First-principles data

Task: estimate the r2SCAN + spin-orbit coupling result for holes in TiCoP (space group Pnma) (remark: The undoped crystal's own electrons and holes change the coefficient by 10 μV/K or more up to 10²¹ per cm³ at 300 K, up to 10²¹ at 600 K and up to 10²¹ at 900 K, and the second set's often at heavier doping and lower temperature too. Those values, of which some even have their sign reversed, hang on the overlap, and on giving electrons and holes the same relaxation time. r2SCAN can close a real gap. HSE06 gives these bands no gap).
Answer: Seebeck coefficient at 600 K (doping 1e+18 per cm³) -7 μV/K, Seebeck coefficient at 600 K (doping 1e+19 per cm³) -6 μV/K, Seebeck coefficient at 600 K (doping 1e+20 per cm³) -2 μV/K and Seebeck coefficient at 600 K (doping 1e+21 per cm³) 35 μV/K

Task: estimate the r2SCAN + spin-orbit coupling result for holes in Nb3Sb2Te5 (space group I-43m, No. 217) (remark: The undoped crystal's own electrons and holes change the coefficient by 10 μV/K or more up to 10¹⁹ per cm³ at 900 K, and the second set's often at heavier doping and lower temperature too. Those values hang on the gap, and on giving electrons and holes the same relaxation time. r2SCAN usually makes a gap too narrow. HSE06 gives these bands a gap of 1.17 eV).
Answer: Seebeck coefficient at 600 K (doping 1e+18 per cm³) 716 μV/K, Seebeck coefficient at 600 K (doping 1e+19 per cm³) 519 μV/K, Seebeck coefficient at 600 K (doping 1e+20 per cm³) 321 μV/K and Seebeck coefficient at 600 K (doping 1e+21 per cm³) 132 μV/K